Calculated properties

At the r2SCAN+rVV10 level, tetragonal AcPo$_{4}$Ra$_{4}$Sb in No. 87 shows a unit cell volume (Z = 2) of 944.0 Å³ and a volume per atom of 47.20 Å³.
At the r²SCAN level, monoclinic GeIn$_{2}$SnTe$_{4}$ in No. 10 shows a unit cell volume of 238.7 Å³ and a number of atoms in the cell of 8.
According to r2SCAN-L, Ta2WSi6 in C222 has a unit cell volume of 254.7 Å³ and a number of formula units Z of 2.
At the r2SCAN+U level, orthorhombic CrLa$_{2}$O$_{5}$ in No. 62 shows a unit cell volume of 483.8 Å³ and a number of formula units Z of 4.
At the GGA-PBEsol level, spinel magnesium orthogermanate shows a unit cell volume of 565.0 Å³, a number of atoms in the cell of 56 and a volume per atom of 10.09 Å³.
At the r2SCAN+rVV10 level, triclinic Cl$_{8}$Li$_{3}$NaZn$_{2}$ in No. 1 shows a unit cell volume of 332.5 Å³ and a number of formula units Z of 1.
At the r²SCAN level, trigonal Ge$_{2}$Ir$_{3}$ in No. 164 shows a unit cell volume of 76.55 Å³, a number of formula units Z of 1 and a volume per atom of 15.31 Å³.
According to r2SCAN+rVV10, orthorhombic BaSc$_{2}$Se$_{4}$ in No. 63 has a unit cell volume (28 atoms) of 717.4 Å³.
According to r²SCAN, tetragonal NiO$_{4}$Y$_{2}$ in No. 139 has a unit cell volume (Z = 2) of 166.2 Å³.
At the r²SCAN level, tetragonal BiMgRb in No. 129 shows a unit cell volume (6 atoms) of 216.0 Å³ and a volume per atom of 36.00 Å³.
At the r²SCAN level, D022 hafnium trialuminide in No. 139 shows a unit cell volume (Z = 2) of 136.2 Å³.
At the r²SCAN level, orthorhombic Hf$_{2}$InZr$_{2}$ in No. 65 shows a unit cell volume (Z = 4) of 443.0 Å³.
At the r²SCAN level, monoclinic CSi$_{6}$Sn in No. 6 shows a unit cell volume of 148.7 Å³ and a number of formula units Z of 1.
At the r²SCAN level, orthorhombic AsCa$_{3}$N shows a unit cell volume of 426.6 Å³ and a number of atoms in the cell of 20.
According to SevenNet-0 (machine-learned potential), orthorhombic HfSbTi$_{2}$ in No. 63 has a unit cell volume of 316.0 Å³ and a number of atoms in the cell of 16.
At the PBEsol0 level, rhombohedral As$_{4}$In$_{7}$Sb$_{3}$ in No. 146 shows a unit cell volume (hexagonal axes, 42 atoms) of 1259 Å³.
At the r2SCAN+SOC level, tetragonal RhRuZr$_{6}$ in No. 139 shows a unit cell volume of 322.5 Å³, a number of formula units Z of 2 and a volume per atom of 20.15 Å³.
According to r2SCAN+U, triclinic Cu$_{4}$O$_{20}$W$_{5}$Zn in No. 1 has a unit cell volume of 666.0 Å³, a number of formula units Z of 2 and a volume per atom of 11.10 Å³.
At the MACE-MPA-0+D3(BJ) (machine-learned potential) level, trigonal As$_{2}$Ga$_{3}$P in No. 156 shows a unit cell volume of 131.7 Å³ and a number of formula units Z of 1.
According to GGA-PBEsol, Ti2Ag2N in P-3m1 has a unit cell volume (Z = 1) of 69.80 Å³.
At the HSE06+D3 level, orthorhombic C$_{4}$H$_{9}$NS$_{3}$ in No. 19 shows a unit cell volume (68 atoms) of 824.5 Å³.
At the GGA-PBEsol level, scheelite-type samarium orthoarsenate shows a unit cell volume (24 atoms) of 291.7 Å³.
According to GGA-PBEsol, trigonal InO$_{3}$Sc in No. 156 has a unit cell volume (5 atoms) of 58.55 Å³.
At the r²SCAN level, orthorhombic Ag$_{2}$Na$_{3}$PtSn$_{3}$ in No. 62 shows a unit cell volume of 829.1 Å³ and a number of formula units Z of 4.